First-principles data

With r²SCAN+D3(BJ), we obtain for ordered Zr₀.₅Ti₀.₅Te₂ (space group P2/m) (-3% strain applied along the [001] axis) a maximum first-shell bond length around zirconium of 2.876 angstrom and a ⟨ε⊥⟩ of 0.669 %. Calculations on ordered Zr₀.₂₅Ti₀.₇₅Se₃ (space group Cm) (+0.5% strain applied along the [100] axis) with HSE06+D3 yield a maximum first-shell bond length around zirconium of 2.881 angstrom and a ⟨ε⊥⟩ of -0.085 %. Calculations on HfZrTiS6 (space group Cm) (+2.4% uniaxial strain along [010]) with r²SCAN+D3(BJ) yield a maximum first-shell bond length around zirconium of 2.579 angstrom and a ⟨ε⊥⟩ of -0.441 %.